Simulation summary

[r²SCAN] Y2IrCu2 (space group C2/c): reflectance (450 nm) = 52 %, reflectance (550 nm) = 51 %, reflectance (633 nm) = 51 %, reflectance (650 nm) = 51 %
[r²SCAN] tetragonal Ti3Fe2Ni (space group P4/mmm): reflectance (450 nm) = 48 %, reflectance (550 nm) = 49 %, reflectance (633 nm) = 53 %, reflectance (650 nm) = 54 %
[r²SCAN] hexagonal Ag3GaAl3 (space group P63/m): reflectance (450 nm) = 78 %, reflectance (550 nm) = 79 %, reflectance (633 nm) = 80 %, reflectance (650 nm) = 81 %
[r²SCAN] TmAgSn (space group P-62m): reflectance (450 nm) = 51 %, reflectance (550 nm) = 50 %, reflectance (633 nm) = 48 %, reflectance (650 nm) = 48 %
[r²SCAN] Ti3CoNi2 (space group P4/mmm): reflectance (450 nm) = 51 %, reflectance (550 nm) = 44 %, reflectance (633 nm) = 39 %, reflectance (650 nm) = 39 %
[r²SCAN] La2Rh2Zn (space group C2/c): reflectance (450 nm) = 52 %, reflectance (550 nm) = 50 %, reflectance (633 nm) = 51 %, reflectance (650 nm) = 52 %
[r²SCAN] tetragonal Sc5SiS4 (space group I4/m): reflectance (450 nm) = 33 %, reflectance (550 nm) = 32 %, reflectance (633 nm) = 26 %, reflectance (650 nm) = 24 %
[r²SCAN] monoclinic La2RhPd (space group C2/m): reflectance (450 nm) = 50 %, reflectance (550 nm) = 54 %, reflectance (633 nm) = 52 %, reflectance (650 nm) = 52 %